First-principles data

Bi9 O26 Si6 [P1, triclinic] by DFT-r2SCAN → volume of the unit cell (41 atoms) 582.2 Å³, volume per atom 14.20 Å³
HfPd2Ag [P4/mmm] by DFT-PBEsol → cell volume V 65.42 Å³, number of formula units Z 1
Bi1 I1 Ra2 [R-3m, rhombohedral] by r2SCAN+rVV10 → volume of the conventional unit cell (hexagonal axes) 603.1 Å³, number of atoms in the cell 12
Cl6 Li1 Rb2 Sb1 [P-3m1, trigonal] by r2SCAN+rVV10 → volume of the conventional unit cell (10 atoms) 275.1 Å³
δ-TiH2 [Fm-3m, cubic] by revPBE+D3 → volume of the unit cell 80.16 Å³, number of atoms in the cell 12, volume per atom 6.680 Å³
Bi2 O6 Sn1 Zn1 [R3, rhombohedral] by DFT-PBE → unit cell volume (hexagonal axes) 430.3 Å³, number of atoms in the cell 30
Ba1 O6 Sr1 Ti1 Zr1 [P4mm, tetragonal] by AM05 → unit-cell volume 133.8 Å³, number of formula units Z 1, volume per atom 13.38 Å³
wurtzite BP by PET-OMat-S (machine-learned potential) → unit cell volume (4 atoms) 47.09 Å³
Cu2 Lu1 Si2 [I4/mmm, tetragonal] by DFT-r2SCAN → unit cell volume (10 atoms) 150.2 Å³
Cu1 Pd1 S2 [Pmna, orthorhombic] by DFT-r2SCAN → cell volume V 146.8 Å³, number of formula units Z 2
C1 N2 Ti2 V1 [Cm, monoclinic] by DFT-r2SCAN (remark: doubtful) → unit cell volume 115.7 Å³, number of formula units Z 2, volume per atom 9.644 Å³
Cu1 Hf2 Ru1 [Fm-3m, cubic] by DFT-HSE06 → unit cell volume (Z = 4) 272.3 Å³, volume per atom 17.02 Å³
In2 Mg1 [P-62m, hexagonal] by DFT (LDA) → volume of the conventional unit cell 137.6 Å³, number of formula units Z 2, volume per atom 22.93 Å³
Li1 Na2 Nb2 O6 Ta1 [P3m1, trigonal] by DFT-r2SCAN → unit cell volume 125.2 Å³, number of formula units Z 1, volume per atom 10.43 Å³
Co1 Ge47 Ti47 V1 [Pm, monoclinic] by DFT-r2SCAN → cell volume 1525 Å³, number of formula units Z 1
Ba1 Cd1 S2 [R-3m, rhombohedral] by HSE06+D3 → volume of the unit cell (hexagonal axes, Z = 3) 294.8 Å³
Li2TaBiO6 [R3] by r2SCAN+rVV10 → unit cell volume (hexagonal axes, 30 atoms) 325.9 Å³
Ba4 O10 Sn3 [I4/mmm, tetragonal] by rigid-ion Morse (force field) → cell volume V (Z = 2) 510.5 Å³, volume per atom 15.01 Å³
C4H8N10S8 [P-1, triclinic] by HSE06+D3(BJ) → conventional cell volume 404.5 Å³, number of atoms in the cell 30
AlBAs2 [P-4m2] by DFT-PBEsol → cell volume V (Z = 1) 72.13 Å³, volume per atom 18.03 Å³
Ag1 Cl6 Rb2 Sc1 [P4/mmm, tetragonal] by DFT-PBEsol → cell volume 271.8 Å³, number of formula units Z 1
Cr1 N4 Nb1 Ta2 [R3m, rhombohedral] by DFT-PBEsol (remark: doubtful: this method may have relaxed the cell to another structure than the given one) → conventional cell volume (hexagonal axes, 24 atoms) 242.5 Å³, volume per atom 10.10 Å³
Na2 Se1 Sn1 Te1 [P2_1/m, monoclinic] by PET-OMat-S (machine-learned potential) → unit cell volume 337.9 Å³, number of atoms in the cell 10
Ga2 O5 Pd1 [C2/m, monoclinic] by r2SCAN+rVV10 → volume of the conventional unit cell 375.4 Å³, number of formula units Z 4
Cd4Zn2Se5Te [Cm] by PET-MAD-S 1.6 (machine-learned potential) → unit cell volume (Z = 2) 665.0 Å³, volume per atom 27.71 Å³
Au3 Sb1 Se4 [P-43m, cubic] by DFT-HSE06 → unit cell volume (Z = 1) 188.4 Å³
Au1 Cu1 Sb1 [F-43m, cubic] by DFT-r2SCAN → volume of the unit cell 245.5 Å³, number of formula units Z 4, volume per atom 20.46 Å³
Ti2Sn [I4/mcm] by DFT-r2SCAN → cell volume 234.0 Å³, number of atoms in the cell 12
Ti7Fe5Co [Cm] by SevenNet-0 (machine-learned potential) → unit cell volume 350.0 Å³, number of atoms in the cell 26
Bi8Te3 [R-3m] by rev-vdW-DF2 → conventional cell volume (hexagonal axes, 33 atoms) 1164 Å³, volume per atom 35.27 Å³
Au2 Nb1 [Cmmm, orthorhombic] by PET-OMat-S (machine-learned potential) → unit-cell volume 104.8 Å³, number of formula units Z 2, volume per atom 17.47 Å³
Pt1 Ti1 V2 [P4_2/mmc, tetragonal] by DFT-r2SCAN → volume of the unit cell 115.0 Å³, number of formula units Z 2